Calculated properties

With HSE06 hybrid DFT, we obtain for Ge on Al's site next to Mg on Al's site in wurtzite AlN (P63mc) a pair binding energy for Ge_Al^+1 + Mg_Al^0 -> (Ge_Al–Mg_Al)^+1 (positive means attraction) of 0.13 eV, a pair binding energy for Ge_Al^+1 + Mg_Al^-1 -> (Ge_Al–Mg_Al)^0 (positive means attraction) of 0.59 eV and a pair binding energy for Ge_Al^-1 + Mg_Al^-1 -> (Ge_Al–Mg_Al)^-2 (positive means attraction) of -0.28 eV.
Calculations on Ti5MoRh4 (P4/mmm) with PET-OMat-S (machine-learned potential) yield a ΔH_f of -0.7 eV/atom.
Calculations on CsPdRhF6 (Imma) with r2SCAN shifted to the HSE06 gap yield an index of refraction along a at a wavelength of 589 nm of 1.80, an index of refraction along b at a wavelength of 589 nm of 1.79 and a n (E ∥ c, λ = 589 nm) of 1.78.
Calculations on B8CrW (Pmn21) (superlattice with 2/2 periodicity) with HSE06 hybrid DFT yield a calculated band gap of 0.0 eV.
Calculations on BiSbSTe2 (Imm2) with HSE06 hybrid DFT yield a DOS within ~0.2 eV of E_F of 0.505 states/eV per atom.
Calculations on HgMg5O6 (P2/m) with PET-OMat-S (machine-learned potential) yield a lowest zone-center optical phonon frequency (negative if imaginary) of 81.42 cm-1, a lattice thermal conductivity at 300 K, averaged over x, y and z of 3.648 W m⁻¹ K⁻¹ and a lattice thermal conductivity (κ_xx + κ_yy + κ_zz)/3 at 300 K with one isotope per element of 3.685 W m⁻¹ K⁻¹.
Calculations on amorphous Co61Fe23P16 with r2SCAN meta-GGA (remark: a learned potential made the glass) yield a harmonic lattice specific heat C_V at 500 K of 0.448 J/g·K and a harmonic lattice specific heat C_V at 600 K of 0.453 J/g·K.
Calculations on NaLaCuTe4 (P4/nmm) with r2SCAN+rVV10 yield a bulk modulus B of 40 GPa.
Calculations on AlMn (P4/mmm) with DFT-LDA yield a magnetization M of 0.9 μ_B/atom.
Calculations on Bi2Ca2SSr2 (I4/mmm) ([001] axis strained by -4.5%, remaining dimensions unchanged) with r2SCAN meta-GGA yield a lowest zone-center optical phonon frequency (negative if imaginary) of 41.10 cm-1.
With HSE06 hybrid DFT, we obtain for HfNV2 (P4/nmm) (in the unit cell of TiV2N) a lowest zone-center optical phonon frequency (negative if imaginary) of -62.07 cm-1.
With r2SCAN+rVV10, we obtain for BiHO6Se2 (Cmc21) a vacuum level shift ΔE_vac across the layer of 0.46 eV, a layer thickness between outermost atomic planes of 5.70 Å, a bulk layer spacing d of 8.59 Å and a closest interlayer contact distance of 2.93 Å.
Calculations on double perovskite AlO6Sr2Ta (Fm-3m) ([001] axis strained by +2.4%, remaining dimensions unchanged) with HSE06 hybrid DFT (remark: without LO-TO splitting) yield a maximum zone-center phonon frequency (no LO-TO splitting) of 856 cm-1.
Calculations on Ca2CuSi2 (C2/m) with r2SCAN meta-GGA yield an interband imaginary permittivity ε″ at 3 eV of 15 and an interband imaginary permittivity ε″ at 5 eV of 6.4.
Calculations on Ag2Pd5 (R-3m) with r2SCAN meta-GGA yield a ΔH_f of 0.0 eV/atom.
Calculations on TiNi3-type Pd3Th (P63/mmc) with r2SCAN meta-GGA yield a Fermi-level density of states g(E_F) in the presence of SOC of 0.22 per eV per atom.
With PET-MAD-S 1.6 (machine-learned potential), we obtain for AgBr3Fr2I3Lu (Fmm2) a ΔH_f of -1.7 eV/atom.
With r2SCAN meta-GGA, we obtain for Bi2O6Zn (P-31m) a vibrational free energy F_vib at T = 50 K of 59 meV atom⁻¹, a vibrational free energy F_vib at T = 100 K of 56 meV atom⁻¹, a vibrational free energy F_vib at T = 200 K of 45 meV atom⁻¹, a vibrational free energy F_vib at T = 298 K of 26 meV atom⁻¹, a vibrational free energy F_vib at T = 600 K of -71 meV atom⁻¹ and a vibrational free energy F_vib at T = 1000 K of -256 meV atom⁻¹.
With DFT (PBEsol), we obtain for Ga2IrMn2Ni3 (P-4m2) (remark: doubtful) a magnetocrystalline anisotropy energy (positive for an easy axis) of 0.034 meV atom⁻¹ and a uniaxial magnetocrystalline anisotropy constant K_u (positive for easy axis) of 0.442 MJ/m³.
With r2SCAN+U+rVV10, we obtain for Br2FeO3Sb2 (P-1) a distance to the convex hull of 0.0 meV atom⁻¹, a mass density of 5.12 g/cc and a formation energy with SOC of -1.280 eV/atom.
With r2SCAN meta-GGA, we obtain for rock-salt HK an electron–LO-phonon coupling constant α_e of 2.17, an E_b (electron polaron) of 221 meV, an electron polaron mass of 0.84 m_0, an α_h of 4.66, an E_bind of the hole polaron of 494 meV and a mean LO phonon frequency ω_LO of 99 meV.
Calculations on Co3NbSi4 (R3) with RPA@r2SCAN yield a ΔH_f of -0.2 eV/atom.
Calculations on the point defect S_Zn in 6H-SZn (site at 0 0 0, multiplicity 2, Wyckoff letter a) with DD-RSH-CAM yield a trap level E_t − E_v (+1/+2) of 0.86 eV, a trap depth E_c − E_t (+1/+2) of 3.25 eV, a trap level E_t − E_v (0/+1) of 1.10 eV, a trap depth E_c − E_t (0/+1) of 3.01 eV, a trap level E_t − E_v (−1/0) of 2.61 eV and a trap depth E_c − E_t (−1/0) of 1.50 eV.
Calculations on Cu3EuO8Pb2Sr2 (P4/mmm) with r2SCAN meta-GGA yield an absolute local spin moment on Eu including SOC of 6.02 Bohr magnetons.
With r2SCAN meta-GGA, we obtain for AuCuHfTi (P4mm) a modulus of the titanium nuclear quadrupole coupling e²Qq/h of 14.1 MHz, a max. NQR freq. (Ti) of 3.03 MHz, a zz component of the Cu electric-field-gradient tensor in its principal axis system of -1.97 ×10²¹ V/m², an EFG asymmetry parameter η at the Cu site of 0.00, a modulus of the copper nuclear quadrupole coupling e²Qq/h of 10.5 MHz and a max. NQR freq. (Cu) of 5.23 MHz.
With r2SCAN+rVV10 with HSE06 band edges, we obtain for P4/mmm CoPt(001) on Fd-3m ZnAl2O4(100) (remark: this method failed a lab check: a barrier's change between two metals on one substrate) an electron injection barrier of 2.42 eV and a hole injection barrier of 3.62 eV.
Calculations on CuS8Sc5 (F-43m) with r2SCAN shifted to the HSE06 gap yield a direct absorption coefficient at 589 nm of 0.058 per μm and an ideal solar cell efficiency for a 0.5 μm thick absorber with direct absorption only of 18.2 %.
Calculations on CsRbS2SeSi (C2/m) with r2SCAN+rVV10 yield a distance to the convex hull of 0.0 meV atom⁻¹, a cohesive energy of 3.83 eV/atom and a mass density of 3.39 g/cc.
Calculations on Zr2Nb2C3 (C2/m) with WC yield a DOS within ~0.2 eV of E_F of 0.314 states/eV per atom.
With r2SCAN+rVV10, we obtain for C28H26CuN4O10 (P-1) a number of 2p electrons per nitrogen atom in filled states of 3.7, a barycentre of the filled part of the N 2p band referenced to the valence band edge E_v of -5.42 eV, a number of 1s electrons per hydrogen atom in filled states of 0.6, a barycentre of the filled part of the H 1s band referenced to the valence band edge E_v of -6.63 eV, a number of 3d electrons per copper atom in filled states of 9.3 and a barycentre of the filled part of the Cu 3d band referenced to the valence band edge E_v of -1.95 eV.
Calculations on Sr2CaO3 (P-3m1) (at 300 K) with r2SCAN meta-GGA yield a lattice contribution to the thermal conductivity along a within one grain of size 100 nm of 5.3 W m⁻¹ K⁻¹, an intragranular κ_lat along the b axis (grain size 100 nm) of 5.3 W m⁻¹ K⁻¹ and a κ_L ∥ c (within one 100 nm grain) of 4.2 W m⁻¹ K⁻¹.
Calculations on C10H4F2O2S (Pnma) (under 6 GPa) with HSE06+D3 (remark: doubtful: the result may have an error that comes from the set-up or the analysis) yield a CBM effective mass of 2.25 m_0.